crystal & symmetry & method & magnitude of the largest Au magnetic moment within atomic spheres [μB] \\
\hline
triclinic AuSe2Br6 & P-1, triclinic & HSE06 hybrid DFT & 0.29 \\